Calculated properties

r2SCAN+rVV10 gives hafnium niobium lanthanum titanium oxide glass (Nb/(Hf+Nb+La+Ti) = 0.22, La/(Hf+Nb+La+Ti) = 0.2, Ti/(Hf+Nb+La+Ti) = 0.1) (remark: a learned potential made the glass) a vibrational entropy at 300 K of 2.49 k_B per atom and a zero-point energy of 66.6 meV/atom.
r2SCAN+rVV10 predicts that Se-Si-As-Te glass (31 at.% Si, 19 at.% As and 13 at.% Te, balance Se) (remark: a learned potential made the glass) has a vibrational entropy at 300 K of 4.25 k_B per atom and a zero-point energy of 37.3 meV/atom.
r2SCAN+rVV10 gives GeTe glass (atomic ratio Ge:Te = 50:50) (remark: a learned potential made the glass) a vibrational entropy at 300 K of 5.44 k_B per atom and a zero-point energy of 21.2 meV/atom.
r2SCAN+rVV10 predicts that AlLaON glass (21.9 at.% Al, 18.7 at.% La, 56.4 at.% O and 3 at.% N) (remark: a learned potential made the glass) has a vibrational entropy at 300 K of 2.38 k_B per atom and a zero-point energy of 72.0 meV/atom.